{"compound": "TaCo₅", "space_group": "Cmmm", "method": "r2SCAN meta-GGA", "remark": "metallic, and in good metals electrons carry most of the heat", "ratio of bulk modulus to shear modulus": 2.20, "longitudinal wave velocity [km s⁻¹]": 5.70, "speed of sound (transverse waves) [km s⁻¹]": 3.03, "average sound velocity [km s⁻¹]": 3.39, "θD [K]": 445, "glass limit of κ_lat [W m-1 K-1]": 1.3}
{"compound": "hafnium triselenide (001)/bismuth stannate (110)", "method": "r2SCAN+rVV10", "work per unit area to separate the interface into two free surfaces [J m-2]": 0.260, "closest atomic contact across the interface [Å]": 3.03, "dipole-induced potential shift at the interface [eV]": -0.515}
{"compound": "Hf2TiSiO8", "space_group": "Cmm2", "system": "-3% biaxial strain in the (001) plane, other dimensions held", "method": "HSE06 hybrid DFT", "calculated Eg^dir [eV]": 3.930}
{"compound": "sodium ditellurite (Na₂Te₂O₅)", "space_group": "C2/c", "system": "self-trapped electron", "method": "r2SCAN meta-GGA", "polaron binding energy [eV]": 0.99, "trap level below the conduction band edge [eV]": 2.68, "lattice distortion energy [eV]": 1.69, "migration barrier [eV]": 0.44}
{"compound": "K2LaSbTe3S", "space_group": "Pm", "method": "HSE06 hybrid DFT", "mean atomic volume [Å3/atom]": 35.6}
{"compound": "Y₆Ni₂Cu", "space_group": "Immm", "method": "r2SCAN meta-GGA", "DOS at the Fermi level [per eV per atom]": 0.87}
{"compound": "SrAs₂O₆", "space_group": "P3̄1m", "system": "(202̄1) surface plane", "method": "r2SCAN meta-GGA", "specific surface energy [J m-2]": 0.86}
{"compound": "MgZrP₂", "space_group": "R3̄m", "method": "r2SCAN meta-GGA", "4d-projected local density of states at the Fermi level per eV per zirconium atom": 0.23, "3p-projected local density of states at the Fermi level per eV per phosphorus atom": 0.16}